crystal & symmetry & functional & Al NQCC (absolute value) [MHz] & highest NQR transition frequency for Al [MHz] & principal EFG component V$_{zz}$ at the O site [×10²¹ V/m²] & asymmetry parameter of the electric field gradient at O & O NQCC (absolute value) [MHz] & highest NQR transition frequency for O [MHz] \\
\hline
Zr6AlO & R-3 & r2SCAN & 3.28 & 0.985 & 0.81 & 0.00 & 0.499 & 0.150 \\